Within r2SCAN, Ag2MgSnS4 (I-4) is found to have a bulk modulus of 57 GPa.
CsCl-type YTl (Pm-3m) was studied in PBEsol with spin–orbit coupling, where its resistivity rise at 300 K equals 0.34 % per K, its resistivity at 77 K equals 9.2 μΩ cm, its resistivity of 8nm wire along best of three axes at 300 K equals 67 μΩ cm, its current weighted mean free path at 300 K equals 7.1 nm, its Drude lifetime at 300 K equals 8.5 fs and its electronic thermal conductivity by Wiedemann Franz at 300 K equals 17 W/(m K).
CdHg$_3$SeS$_2$Te (Cm) was studied in PET-MAD-S 1.6 (machine-learned potential), where its transverse speed of sound in a polycrystal equals 1.330 km/s and its elastic Debye temperature equals 145.3 K.
Within r2SCAN+U, AcGeMoO$_6$ (P312) is found to have an electron density of states mass of 11 m_e, an effective density of conduction states at 300 K of 9.1e+20 per cm³, a distance to the next conduction band of its spin of 0.04 eV, a hole mass of 4.0 m_e, a hole density of states mass of 4.2 m_e and an effective density of valence states at 300 K of 2.2e+20 per cm³.
Nb$_6$Mn$_5$Ru (Immm) was studied in HSE06, where its density of states within about 0.4 eV of the Fermi level equals 0.305 states/eV per atom.
BeCd$_4$Te$_5$ (I$\bar{4}$) (at a pressure of 2 GPa) was studied in r2SCAN+D3(BJ), where its lowest optical phonon at the zone centre (negative if imaginary) equals 42.09 cm⁻¹, its mean electronic relative permittivity equals 7.454 and its long-wavelength refractive index (mean over directions) equals 2.730.
Within HSE06, TiRhCoCd (F$\bar{4}$3m) is found to have a bulk modulus of 186 GPa.
Ba$_4$PtO$_6$ (R$\bar{3}$c) was studied in r2SCAN, where its bulk over shear modulus equals 2.20, its longitudinal sound speed equals 4.37 km/s, its transverse sound speed equals 2.32 km/s, its mean sound speed equals 2.59 km/s, its Debye temperature equals 298 K and its minimum lattice thermal conductivity equals 0.74 W/(m K).
Within r2SCAN, TbDySi$_2$O$_7$ (C2) is found to have a mean Bader charge (Tb) of 2.27 e, a mean Bader charge (Dy) of 2.27 e, a mean Bader charge (Si) of 3.33 e and a mean Bader charge (O) of -1.60 e.
Within r2SCAN, rhombohedral nickel subsulfide is found to have a unscreened plasma energy of free electrons of 3.18 eV, a lowest plasmon of 22.29 eV, a plasmonic quality −ε1/ε2 at 633 nm of 0.58, a sunlight absorbed by an opaque piece of 38 %, a daylight through a 10 nm film of 30 % and a width of hyperbolic range of 0.00 eV.
Er2CF2 (P-3m1) was studied in r2SCAN, where its electron density of states mass equals 1.3 m_e, its effective density of conduction states at 300 K equals 3.9e+19 per cm³, its distance to the next conduction band equals 3.11 eV, its hole mass equals 2.3 m_e, its hole density of states mass equals 7.9 m_e and its effective density of valence states at 300 K equals 5.5e+20 per cm³.
Within r2SCAN, Sc2Ti (C2/m) is found to have a mean Bader basin volume (Sc) of 17.0 Å³ and a mean Bader basin volume (Ti) of 33.1 Å³.
SrAlCr$_2$O$_8$ (Cm) was studied in r2SCAN+U, where its plasma frequency equals 0.69 eV, its rms Fermi velocity equals 0.79 ×10⁵ m/s, its resistivity times mean free path equals 87.1 ×10⁻¹⁶ Ω m², its lowest plasma frequency equals 0.29 eV, its highest plasma frequency equals 0.94 eV and its resistivity times mean free path along best axis equals 49.3 ×10⁻¹⁶ Ω m².
Ni$_{14}$CuGa (Amm2) was studied in r2SCAN, where its mean Bader charge (Ni) equals -0.03 e, its mean Bader charge (Cu) equals -0.01 e and its mean Bader charge (Ga) equals 0.41 e.
Within r2SCAN+rVV10, TlPbDyBr$_6$ (P$\bar{3}$1c) is found to have a mean Bader basin volume (Tl) of 33.2 Å³, a mean Bader basin volume (Pb) of 25.4 Å³, a mean Bader basin volume (Dy) of 16.0 Å³ and a mean Bader basin volume (Br) of 41.4 Å³.
the GdP$_5$ (10$\bar{1}$) surface (P2$_1$/m) (terminated by 2 P, with GdP$_2$ beneath) was studied in r2SCAN, where its work function equals 4.89 eV.
Within r2SCAN, FrBi$_4$F$_{13}$ (I$\bar{4}$) is found to have an electron density of states mass of 3.8 m_e, an effective density of conduction states at 300 K of 1.9e+20 per cm³, a distance to the next conduction band of 0.35 eV, a hole mass of 6.7 m_e, a hole density of states mass of 9.6 m_e and an effective density of valence states at 300 K of 7.5e+20 per cm³.
Within r2SCAN+rVV10 with HSE06 band edges, a missing gallium atom in AgGaTeSe (Cc) (defect formation energy minimized over growth conditions) (remark: further charges may be stable) is found to have a formation energy with Fermi level at valence band top (charge +3) of 2.45 eV, a formation energy with Fermi level at valence band top (charge +2) of 2.34 eV, a formation energy with Fermi level at valence band top (charge +1) of 2.13 eV, a formation energy with Fermi level at valence band top (charge -2) of 2.87 eV and a formation energy with Fermi level at valence band top (charge -3) of 3.94 eV.
Within r2SCAN+rVV10, AgBi$_3$ (Imm2) is found to have a mean Bader charge (Ag) of -0.15 e and a mean Bader charge (Bi) of 0.05 e.
Within r2SCAN+rVV10, a neutral missing tellurium atom in CdAlBiTe (R3m) (under tellurium-rich conditions) is found to have a change of net moment of 0.0 μB.
Within r2SCAN+rVV10, titanium(IV) carbonate (P2$_1$/c) is found to have a magnetic moment of 0.00 μB per atom.
Y$_3$CuGeSe$_7$ (P6$_3$) was studied in r2SCAN, where its rms displacement along one axis (Cu, 0 K) equals 5.2 pm, its rms displacement along one axis (Cu, 300 K) equals 12.4 pm, its rms displacement along one axis (Ge, 0 K) equals 4.0 pm, its rms displacement along one axis (Ge, 300 K) equals 8.8 pm, its rms displacement along one axis (Se, 0 K) equals 4.3 pm and its rms displacement along one axis (Se, 300 K) equals 9.5 pm.
rubidium trisulfide (Cmc2$_1$) was studied in r2SCAN+rVV10, where its static dielectric constant equals 6.3.
YMgPd$_5$Si$_2$ (P4/mmm) was studied in r2SCAN, where its states at the Fermi level equals 0.18 per eV per atom.
Within r2SCAN, W$_3$Rh$_5$ (Amm2) is found to have a bulk modulus of 311 GPa.
Within r2SCAN, SrAg$_2$ZnSn (Imm2) is found to have a field gradient Vzz (Sr) of -1.92 ×10²¹ V/m², a field gradient's asymmetry (Sr) of 0.36, a quadrupole coupling size (Sr) of 14.1 MHz, a highest NQR line (Sr) of 2.33 MHz, a field gradient Vzz (Zn) of 2.41 ×10²¹ V/m² and a field gradient's asymmetry (Zn) of 0.49.
CuBO$_2$ (I$\bar{4}$2d) was studied in r2SCAN, where its density equals 5.51 g/cm³, its energy above competing phases equals 232 meV/atom and its cohesive energy equals 5.54 eV/atom.
Within r2SCAN, cotunnite HfO2 (Pnma) (-2% uniaxial strain along [010]) is found to have a longest distance from Hf to its first shell of neighbours of 2.521 Å and a mean transverse strain of 0.503 %.
F on O's site in PdSeO4 (C2/c) (site 8f at 0.18 0.08 0.78) was studied in r2SCAN with HSE06 band edges (remark: further charges may be stable), where its emission width at 300 K (electron capture at charge 0) equals 0.35 eV.
Within r2SCAN+rVV10, Na$_3$LiU$_2$Te$_6$ (C2/m) is found to have a band centre from the valence band top (filled shells, Te 5p) of -2.01 eV.
Within r2SCAN with spin–orbit coupling, holes in K$_2$AgTaS$_4$ (Fddd) is found to have a highest power factor over relaxation time (300 K) of 9.7 ×10¹⁰ W/(m K² s), a highest power factor over relaxation time (600 K) of 24 ×10¹⁰ W/(m K² s) and a highest power factor over relaxation time (900 K) of 35 ×10¹⁰ W/(m K² s).
Within r2SCAN, the MgMo$_2$Si$_2$ (100) surface (P4/mbm) (terminated by half a plane of Mg, with Si beneath) is found to have a work function of 3.92 eV.